{"formula": "Dy3GaNiSe7", "sg": "#173", "xc": "r²SCAN", "volume of the unit cell [Å³]": 556.3, "number of formula units Z": 2, "volume per atom [Å³]": 23.18}
{"formula": "O5Zr", "sg": "#63", "xc": "rev-vdW-DF2", "volume of the unit cell [Å³]": 322.6, "number of atoms in the cell": 24}
{"formula": "TaNb3W5", "sg": "Imm2", "xc": "PBEsol", "volume of the unit cell [Å³]": 294.8, "number of formula units Z": 2}
{"formula": "Bi2NiZr4", "sg": "#140", "xc": "PBE", "volume of the unit cell (28 atoms) [Å³]": 651.0, "volume per atom [Å³]": 23.25}
{"formula": "AlAu7Gd2P3", "sg": "#119", "xc": "PBE+U", "volume of the unit cell (Z = 2) [Å³]": 506.2}
{"formula": "L12 Rh3Ta", "xc": "OFR2", "volume of the unit cell (Z = 1) [Å³]": 57.08, "volume per atom [Å³]": 14.27}
{"formula": "As2HfNi4", "sg": "#136", "xc": "r²SCAN", "volume of the unit cell (14 atoms) [Å³]": 182.3}
{"formula": "Bi2O6Sr", "sg": "#162", "xc": "vdW-DF-cx", "volume of the unit cell [Å³]": 149.6, "number of formula units Z": 1, "volume per atom [Å³]": 16.62}
{"formula": "trigonal O2SY2", "xc": "optB86b-vdW", "volume of the unit cell (5 atoms) [Å³]": 81.50, "volume per atom [Å³]": 16.30}
{"formula": "AlNOZn", "sg": "#29", "xc": "r²SCANh", "volume of the unit cell (16 atoms) [Å³]": 175.2}
{"formula": "LaYSb", "sg": "P4/nmm", "xc": "HSE06", "volume of the unit cell (6 atoms) [Å³]": 187.0}
{"formula": "N5Ti2W3", "sg": "#40", "xc": "PBEsol", "volume of the unit cell (Z = 4) [Å³]": 388.0}